Computed values

compound	space group	theory	E_form [eV/atom]
rhombohedral ordered Ga0.5In0.5S	No. 166	MACE-MPA-0 (machine-learned potential)	-0.42
rhombohedral Hg4Zn3Se2Te5	No. 160	PET-OMAD-S (machine-learned potential)	-0.26
cubic Mg2PtAg	No. 225	BLYP	-0.69
SrGe3Si4	P-3m1	r²SCAN	-0.17
mullite-type PbAlO(BO3)	-	r²SCAN	-2.53
Zr4Ag3In	P4/mmm	GGA-PBEsol	-0.16
tetragonal Pt8Zn	No. 139	r²SCAN	-0.18
monoclinic K3Ho2ScTe6	No. 12	r2SCAN+rVV10	-1.59
tetragonal CsBe4As3	No. 123	BEEF-vdW	-0.21
cubic Rb2LiSb	No. 216	MACE-MPA-0 (machine-learned potential)	-0.29
Ho2Ru2O7	Fd-3m	r²SCAN	-2.49
hexagonal CaPtO3	No. 186	GGA-PBEsol	-1.48